Task: estimate the HSE06 + spin-orbit coupling result for free holes in CaHAsO4·2H2O in Cc (remark: The holes are so heavy that they may hop rather than move in bands, which the calculation assumes).
Answer: S (900 K, doping 1e+18 cm⁻³) 840 uV/K, S (900 K, doping 1e+19 cm⁻³) 642 uV/K, S (900 K, doping 1e+20 cm⁻³) 444 uV/K and S (900 K, doping 1e+21 cm⁻³) 244 uV/K

Task: estimate the r2SCAN result for Y2Ru2O7 in Fd-3m.
Answer: G 96.5 GPa, Young's modulus (Y) 251 GPa, Poisson's ratio 0.30, theoretical density 6.25 g cm⁻³, bulk modulus B 208 GPa and universal elastic anisotropy (A_U) 0.01

Task: estimate the r2SCAN+rVV10 result for AcInRb2Cl6 in P2_1/c.
Answer: formation energy from the elements -2.2 eV/atom

Q: What does LDA give for SnAt2 in R-3m?
A: The formation energy from the elements is -0.5 eV/atom.

Task: estimate the r2SCAN+rVV10 result for P-4m2 AlInAs2(112) [zincblende (110)] on Fd-3m MgAl2O4(100), fit 4.
Answer: minimum distance across the interface d_min 1.74 Å

Task: estimate the r2SCAN+rVV10 result for C15H13KN2OS2 in P-1.
Answer: energy offset between the first and second valence bands 0.10 eV

Task: estimate the r2SCAN result for MgInGa4 in Immm.
Answer: width of the energy range where the principal components of Re ε differ in sign 0.00 eV and average interband ε₂ between 800 and 2500 nm 54

Q: What does r2SCAN give for BaPtB2O6 in R-3 (remark: without LO-TO splitting)?
A: The highest-frequency Γ mode without LO–TO splitting is 1265 cm^-1.

Task: estimate the r2SCAN+rVV10 result for K5H4Br in R-3m.
Answer: Br-site V_zz 6.19 ×10²¹ V/m², EFG asymmetry (Br) 0.00, magnitude of C_Q(Br) 46.2 MHz and maximum bromine nuclear quadrupole resonance (NQR) frequency 23.1 MHz

Task: estimate the PBEsol result for PbAgSb in F-43m (remark: without LO-TO splitting).
Answer: highest-frequency Γ mode without LO–TO splitting 106 cm^-1

Q: What does HSE06 give for a Ge-for-P substitution in Al2Ga4PAs5 in R3 (substitution level 1/4) (remark: doubtful: it includes the strain energy of another functional's geometry)?
A: The substitutional energy is 1.9 eV.

Q: What does r2SCAN give for AuInZrS3 in Cmcm?
A: The m_h* along c is 0.30 m_0, the b-axis hole effective mass is 0.37 m_0 and the hole effective mass along the a axis is 1.3 m_0.

Task: estimate the HSE06 + spin-orbit coupling result for electron carriers in paraelectric lithium metaniobate.
Answer: S (600 K, doping 1e+18 cm⁻³) -716 uV/K, S (600 K, doping 1e+19 cm⁻³) -518 uV/K, S (600 K, doping 1e+20 cm⁻³) -322 uV/K and S (600 K, doping 1e+21 cm⁻³) -139 uV/K

Q: What does r2SCAN+rVV10 give for RhNiTe4 in P2/m?
A: The elastic constant C11 is 59.7 GPa, the elastic constant C12 is 29.3 GPa, the elastic constant C13 is 33.6 GPa, the elastic constant C22 is 133 GPa, the elastic constant C23 is 54.7 GPa and the elastic constant C33 is 132 GPa.

Task: estimate the r2SCAN result for Ca2N2At in C2/c.
Answer: per-atom electron population of the occupied N(2p) states 4.0, barycentre of the filled part of the N 2p band referenced to the valence band edge E_v -4.72 eV, per-atom electron population of the occupied At(6p) states 5.6 and barycentre of the filled part of the At 6p band referenced to the valence band edge E_v -4.01 eV

Q: What does PBEsol give for ZnAg2SiSTe3 in Cm?
A: The average volume per atom is 27 Å3/atom.

Q: What does r2SCAN give for CuAg2P2O7 in C2/c?
A: The formation energy from the elements is -1.6 eV/atom.

Task: estimate the PBEsol result for ZnTi5Sb2 in I4/mcm.
Answer: density of states within about 0.4 eV of the Fermi energy 1.018 states/eV per atom, G_Hill 69.66 GPa, polycrystalline Young's modulus (Hill) 177.1 GPa, elastic stiffness constant C11 251.8 GPa, elastic stiffness constant C12 93.84 GPa and elastic stiffness constant C13 65.88 GPa

Task: estimate the r2SCAN result for Y2CuAg in Amm2.
Answer: spectral position of the reflectivity minimum 400 nm and reflectance at the dip minimum 35 %

Q: What does r2SCAN with HSE06 band edges give for Al on Ge's site in chalcopyrite ZnGeAs2 in I-42d (in the growth that favours it most)?
A: The ΔE_f(q = 0) with the Fermi energy at the VBM is 0.40 eV and the ΔE_f(q = -1) with the Fermi energy at the VBM is 0.41 eV.

Q: What does PBEsol give for fluorite-type In2Pt (+2.4% (111) biaxial strain)?
A: The lowest ω_opt(Γ) (< 0 if imaginary) is 125.6 cm^-1.

Q: What does the study of a defect (r2SCAN, along one configuration coordinate) give for an Al-for-Si substitution in Ge2SiN4 in R-3?
A: The acceptor emission bandwidth at RT is 0.57 eV and the Huang-Rhys factor of the defect is 10.9.

Task: estimate the r2SCAN result for BaCuPO4F in P2_12_12_1 (temperature: 600 K).
Answer: phonon thermal conductivity in the a direction inside one 100 nm grain 0.82 W/m·K, lattice contribution to the thermal conductivity along b within one grain of size 100 nm 1.2 W/m·K and lattice thermal conductivity κ_L of an individual 100 nm crystallite along the c axis 1.1 W/m·K

Q: What does r2SCAN+U give for NiTlLiF6 in P4_2nm?
A: The average volume per atom is 12 Å3/atom.

Q: What does r2SCAN+rVV10 give for Rb3SiS3 in C2/m?
A: The Bader partial charge averaged over Rb sites is 0.81 e, the Bader partial charge averaged over Si sites is 1.98 e and the Bader partial charge averaged over S sites is -1.47 e.

Q: What does r2SCAN give for TaMnCu6Se8 in F-43m?
A: The average volume per atom is 22 Å3/atom.

Task: estimate the HSE06 result for Nb3N in R-3c.
Answer: average volume per atom 15 Å3/atom

Q: What does r2SCAN+rVV10 give for Sn2ICl3 in C2/m?
A: The ⟨V_Bader⟩(Sn) is 25.5 Å³, the ⟨V_Bader⟩(I) is 46.6 Å³ and the ⟨V_Bader⟩(Cl) is 31.2 Å³.

Task: estimate the r2SCAN result for PdB in P1.
Answer: formation energy from the elements -0.1 eV/atom

Task: estimate the r2SCAN result for ScRhGa5 in P4/mmm (remark: metallic, and in good metals electrons carry most of the heat).
Answer: Wiedemann–Franz electronic thermal conductivity at 300 K 44 W/m·K, Pugh's ratio B/G 2.13, longitudinal elastic wave velocity (v_l) 4.91 km s⁻¹, shear wave velocity 2.64 km s⁻¹, average sound velocity 2.94 km s⁻¹, Debye temperature (Θ_D) 342 K and lower limit of lattice thermal conductivity 0.86 W/m·K

Task: estimate the r2SCAN+rVV10 result for a (103)-oriented surface of ZnNdAsO in P4/nmm (remark: may be polar).
Answer: surface energy 1.1 J/m2

Task: estimate the PBEsol result for CaSb2SnO6 in R3 (sheared by +2.25% between the [1-100] and [0001] axes) (remark: without LO-TO splitting).
Answer: highest-frequency Γ mode without LO–TO splitting 660 cm^-1